compound & space group & case & functional & result \\
\hline
TaCo$_2$ & No. 227 & - & rev-vdW-DF2 & magnetic moment 0.12 μB/atom \\
Cs$_3$BiU$_2$S$_9$ & No. 164 & - & r2SCAN shifted to the HSE06 gap+SOC & calculated blueshift of the absorption onset from the bandgap 0.01 eV; direct absorption edge (α = 10 μm⁻¹) 1.17 eV; direct-transition absorption coefficient α(589 nm) 27 per μm; maximum theoretical PV efficiency for a 0.5-micrometer-thick absorber (direct absorption only) 29.9 % \\
Yb$_2$SI$_2$ & No. 166 & - & r2SCAN+rVV10 & band center ε_5p − E$_{VBM}$ of occupied I states -4.04 eV \\
Li$_3$Ga$_2$ & No. 166 & - & r²SCAN & ρ 3.57 g/cm^3; formation energy with respect to competing phases -3 meV atom⁻¹; cohesive energy per atom 2.44 eV/atom; DOS(E$_F$) 0.18 per eV per atom \\
Ti$_2$AuZn$_3$ & No. 69 & - & r²SCAN & Ti 3d contribution to N(E$_F$) in states per eV per Ti atom 0.97; Au 5d contribution to N(E$_F$) in states per eV per Au atom 0.081; Zn 3d contribution to N(E$_F$) in states per eV per Zn atom 0.012 \\
Cd4Zn3S5Te2 & R3m & -1% biaxial strain in the (0001) plane & HSE & atomic volume 25.2 Å^3/atom \\
Li$_2$NpSnBr$_8$ & No. 2 & - & r2SCAN+rVV10 shifted to the HSE06 gap & refractive index at 589 nm in a direction 27° from the b axis 2.01; n(589 nm) at 29° from the a axis 2.16; principal index of refraction at λ = 589 nm with vibration direction 5° from c 2.24 \\
AgZn$_6$Al$_3$ & No. 164 & - & r²SCAN & reflectance trough wavelength 530 nm; reflectivity at the dip wavelength 82 % \\
PtAuAgIn & P42/mmc & - & SevenNet-0 (machine-learned potential) & atomic volume 17.9 Å^3/atom \\
C$_{38}$H$_{52}$N$_2$Se$_2$ & No. 2 & - & HSE06+D3 & atomic volume 8.7 Å^3/atom \\
Ag$_{16}$Ga$_7$SbB$_8$S$_{32}$ & No. 82 & - & r2SCANh & calculated energy gap including spin-orbit interaction 1.82 eV; ρ 4.69 g/cm^3; formation energy with respect to competing phases 46 meV atom⁻¹ \\
IrZn$_2$ & No. 62 & - & r²SCAN & lightness in the CIE L*a*b* color space 77; a* value 0.00; color parameter b* 0.00; C* value in CIELAB color space 1 \\
K2HfH6 & P-62m & +1.5% biaxial strain in the (0001) plane, other dimensions held & HSE & calculated E$_{gap}$ 4.91 eV \\
Sr$_2$Mg$_2$Zn$_3$ & No. 12 & - & r²SCAN & resistivity × MFP, worst axis 26.9 ×10⁻¹⁶ Ω m² \\
LaIn$_4$ & No. 74 & (103)-oriented surface & r²SCAN & workfunction 3.86 eV \\
Ir$_6$GaAl$_5$ & No. 65 & in the Co$_6$GaAl$_5$ lattice & HSE & calculated E$_{gap}$ 0.00 eV \\